[PBEsol with the coupling to phonons] Na₃BaGe₃ (space group P6₃/m): Sommerfeld coefficient = 7.24 mJ/(mol K²)
[PBEsol with the coupling to phonons] HfTaNb2C2N2 (space group I4/mmm): Sommerfeld coefficient = 15.36 mJ/(mol K²)
[PBEsol with the coupling to phonons] rock-salt LaO (space group Fm3̄m): Sommerfeld coefficient = 3.86 mJ/(mol K²)
[PBEsol with the coupling to phonons] Zr₂Si (space group I4/mcm): Sommerfeld coefficient = 3.88 mJ/(mol K²)
[PBEsol with the coupling to phonons] Li2RuSi3 (space group P63/mmc): Sommerfeld coefficient = 17.88 mJ/(mol K²)
[PBEsol with the coupling to phonons] YPt₂B₂C (space group I4/mmm): Sommerfeld coefficient = 13.47 mJ/(mol K²)